Zn2TeSe in P3m1, No. 156 by r2SCAN+rVV10 -> molar heat capacity at constant volume at 50 K 37.6 J/(mol K), molar heat capacity at constant volume at 100 K 70.4 J/(mol K), molar heat capacity at constant volume at 200 K 90.4 J/(mol K), molar heat capacity at constant volume at 298 K 95.6 J/(mol K), molar heat capacity at constant volume at 600 K 98.8 J/(mol K), molar heat capacity at constant volume at 1000 K 99.2 J/(mol K)
MnGa5 in I4/mcm, No. 140 by r²SCAN -> ΔE_hull 89 meV/atom, cohesive energy 2.93 eV/atom, density of states at the Fermi level 0.45 per eV per atom, unrenormalized Sommerfeld coefficient γ_0 6.42 mJ/(mol K²), mass per unit volume 6.62 g/cm3
Cr4GaC2As in P-6m2, No. 187 by r²SCAN -> ΔE_hull 54 meV/atom, cohesive energy 4.46 eV/atom, density of states at the Fermi level 0.39 per eV per atom, unrenormalized Sommerfeld coefficient γ_0 7.28 mJ/(mol K²), mass per unit volume 6.54 g/cm3
Ba2YSnO6 in Fm-3m, No. 225 by r²SCAN -> ΔE_hull 59 meV/atom, cohesive energy 5.60 eV/atom, density of states at the Fermi level 0.52 per eV per atom, unrenormalized Sommerfeld coefficient γ_0 12.2 mJ/(mol K²), mass per unit volume 6.16 g/cm3, SOC-corrected formation energy -2.751 eV/atom
CaCrMnP2 in I-4m2, No. 119, (100)-plane biaxial strain: -1.5% by PBEsol+DMFT -> coefficient of the T-linear term in the electronic heat capacity 44.785 mJ/(mol K²)
Rh4AgZn5 in P4/mmm, No. 123 by r²SCAN -> ΔE_hull 23 meV/atom, cohesive energy 3.58 eV/atom, density of states at the Fermi level 0.34 per eV per atom, unrenormalized Sommerfeld coefficient γ_0 8.1 mJ/(mol K²), mass per unit volume 10.25 g/cm3
Ca2Co2SnSi in P4mm, 1 + 1 superlattice by PBEsol+DMFT -> coefficient of the T-linear term in the electronic heat capacity 15.444 mJ/(mol K²)
amorphous Co71B22Zr7 by r²SCAN (remark: a learned potential made the glass) -> vibrational entropy at room temperature 3.03 k_B per atom, E_ZPE 49.6 meV/atom
Ti2VCo3H5 in P4/nmm, No. 129, double counting: fixed, bands: r2scan, kelvin: 600 by r2SCAN+DMFT at 600 K with a fixed double counting -> relative DMFT spectral weight of the magnetic ions at the poorer gap edge (taken as 0 for no gap or a gap set by a wide band) 0.00 %, electronic heat capacity coefficient by DMFT 86 mJ/(mol K²)
ZrTiCr4 in F-43m, No. 216 by r²SCAN -> ΔE_hull 142 meV/atom, cohesive energy 3.91 eV/atom, density of states at the Fermi level 0.44 per eV per atom, unrenormalized Sommerfeld coefficient γ_0 6.24 mJ/(mol K²), mass per unit volume 6.39 g/cm3
WCo3AlCu in I4/mmm by PBEsol+DMFT -> coefficient of the T-linear term in the electronic heat capacity 21.408 mJ/(mol K²)
zircon-type PrCrO4 (100), 3.6 Å thick by PBEsol+DMFT -> coefficient of the T-linear term in the electronic heat capacity 33.222 mJ/(mol K²)